DFT results

Task: estimate the PET-OMAD-S (machine-learned potential) result for LiZrPt₂ (Fm3̄m).
Answer: volume of the conventional unit cell (Z = 4) 253.9 Å³

Q: What does PBEsol give for AgGaSeS (I2₁2₁2₁)?
A: The volume of the conventional unit cell (Z = 4) is 363.7 Å³.